Compound; Symmetry; System; Method; Work function [eV]
orthorhombic Sc4AgAl3; Pmmm; (0 1 0) facet, outermost layer Sc2AgAl, subsurface Sc2Al2; r²SCAN; 3.8
monoclinic Li2Ta3N5; C2/m; (0 0 1) facet, film 9.6 angstroms in thickness; r²SCAN; 3.0
rhombohedral Sc4Ru3Al; R-3m; (0001) facet, outermost layer Al, subsurface Sc; r²SCAN; 3.9
tetragonal LiPd2Tl; I4/mmm; (2 1 3) facet; r²SCAN; 3.8
cubic Ti4C3N; Pm-3m; (2 1 0) facet, outermost layer Ti2C2, subsurface Ti2CN; r²SCAN; 3.8
trigonal Ba6NiPd; P-31c; (10-10) facet, outermost layer a half-occupied layer of Ba4Ni2, subsurface Ba4Pd; r²SCAN; 2.3
hexagonal Sm2Co7B3; P6/mmm; (0001) facet, outermost layer SmCo2, subsurface 3 Co; r²SCAN; 3.7
kesterite Cu2ZnSnSe4; I-4; (101) surface, ending in half a plane of Cu over Se and Zn; r²SCAN; 4.0
Ca3Pd2Au; P4/mmm; (110) surface, 7.4 Å film; HSE12; 3.1
Ba2Sc2Bi2S; I4/mmm; (101) surface, ending in half a plane of ScS over Ba; r2SCAN+rVV10; 2.4
cubic CuSbF6; Fm-3m; (1 0 0) facet, outermost layer F, subsurface CuSbF4; r²SCAN; 5.9
hexagonal Ta5Al3C; P6_3/mcm; (10-11) facet, outermost layer a half-occupied layer of TaAl, subsurface Ta2C; r²SCAN; 4.1